Within r2SCAN, monoclinic barium metasilicate (#15) (at 300 K) is found to have a cubic-to-harmonic force ratio in percent at classical thermal displacements of 14, a percentage share of four-phonon interactions in the scattering of heat-conducting phonons of 5 and a wave-like tunneling share of κ<sub>L</sub> in percent of 7.